Q: What does r²SCAN give for Ba4Ag3Te (Pm)?
A: The elastic constant C<sub>44</sub> is 14.1 GPa, the elastic constant C<sub>55</sub> is 8.4 GPa, the elastic constant C<sub>66</sub> is 13.5 GPa, the elastic constant C<sub>15</sub> is -3.4 GPa, the elastic constant C<sub>25</sub> is 2.3 GPa and the elastic constant C<sub>35</sub> is 4.0 GPa.

Task: estimate the r²SCAN result for Ca<sub>3</sub>(SeO<sub>4</sub>)(TeO<sub>3</sub>)<sub>2</sub> (P2<sub>1</sub>, No. 4).
Answer: elastic constant C<sub>11</sub> 54.7 GPa, elastic constant C<sub>12</sub> 21.8 GPa, elastic constant C<sub>13</sub> 35.6 GPa, elastic constant C<sub>22</sub> 114 GPa, elastic constant C<sub>23</sub> 38.2 GPa and elastic constant C<sub>33</sub> 99.7 GPa